Simulation summary

Calculations on MgZr2Au2 intermetallic [P4/mbm, #127] with DFT-r2SCAN yield a formation energy from the elements of -0.53 eV per atom.
Calculations on La8InBi5 intermetallic [I-4, #82] with r²SCAN+rVV10 yield a formation energy from the elements of -1.03 eV per atom.
Calculations on KNaRuOsO6 [R-3, #148] with r²SCAN+rVV10 yield a formation energy from the elements of -1.46 eV per atom.
With DFT-r2SCAN, we obtain for Ta3Ge2C2 [R-3m, #166] a formation energy from the elements of -0.41 eV per atom.
With DFT-r2SCAN, we obtain for La5Ge2C2 [Pbam, #55] a formation energy from the elements of -0.66 eV per atom.
With DFT-r2SCAN, we obtain for InPuO4(OH)2 [P-1, #2] a formation energy from the elements of -1.78 eV per atom.
Calculations on Cu2GaSnTe4 (copper gallium tin telluride) [I-42m, #121] with r²SCAN+rVV10 yield a formation energy from the elements of -0.18 eV per atom.
With MACE-MPA-0 (machine-learned potential), we obtain for RuAuO3 (ruthenium gold oxide) [Pmmm, #47] (remark: doubtful: it relaxed to a cell whose proportions differ from the given one's by over 8%) a formation energy from the elements of -0.67 eV per atom.
Calculations on Ta2Ni3PdAu2 intermetallic [Ibam, #72] (Ibam site ordering, fraction of unlike pairs = 50%) with DFT-PBEsol yield a formation energy from the elements of -0.23 eV per atom.
Calculations on YCuSnS3 (yttrium copper tin sulfide) [P2_1/m, #11] with PET-OMAD-S (machine-learned potential) yield a formation energy from the elements of -1.12 eV per atom.
With r²SCAN+rVV10, we obtain for K5ZnO2Te [P4/mmm] a formation energy from the elements of -1.24 eV per atom.
Calculations on MgRu2Si2 (magnesium ruthenium silicide) [I4/mmm, #139] with DFT-r2SCAN yield a formation energy from the elements of -0.54 eV per atom.
Calculations on Rb2CaThTe4 (rubidium calcium thorium telluride) [P2/m, #10] with r²SCAN+rVV10 yield a formation energy from the elements of -1.58 eV per atom.
Calculations on Ho4Te3S4 [C2/m, #12] with r²SCAN+rVV10 yield a formation energy from the elements of -1.99 eV per atom.
As measured, WC (P-6m2) has a formation enthalpy of -38.07 kJ/mol (298 K). With DFT-HSE06, we obtain for WC (tungsten carbide) [P4/nmm, #129] (remark: doubtful: it includes the strain energy of another functional's geometry) a formation energy from the elements of 0.31 eV per atom.
With AM05, we obtain for Mg3HgS3Se [Cm, #8] a formation energy from the elements of -1.00 eV per atom.